Compound & Symmetry & System & Functional & Calculated band gap [eV] & experiment \\
\hline
rhombohedral MgPdInSb3 & R3m, No. 160 & - & r2SCAN+rVV10 & 0.0 & - \\
bismuthinite (Bi2S3) & - & biaxial ε_∥ = -0.75%, (100) plane & HSE06+D3(BJ) & 1.9 & unstrained Bi2S3 (Pnma): band gap = 1.3 eV (298 K) \\
fcc Ir & - & biaxial ε_∥ = +3%, (110) plane & HSE06 & 0.0 & unstrained Ir (fcc, Fm-3m): band gap = 0 eV (a metal, no gap) \\
trigonal MgFe2Ni3Sb3 & P3m1, No. 156 & - & r²SCAN & 0.0 & - \\